DFT results

Formula; Space group; Theory; Result
La2Ag7Al3; P2/m; r2SCAN; "C11 135 GPa; C12 66.1 GPa; C13 57.7 GPa; C22 156 GPa; C23 60.1 GPa; C33 139 GPa"
BaAg2TiSe3S; P1; r2SCAN+rVV10; "C44 17.5 GPa; C55 19.4 GPa; C66 13.2 GPa; C14 -0.7 GPa; C15 4.2 GPa; C16 -3.5 GPa"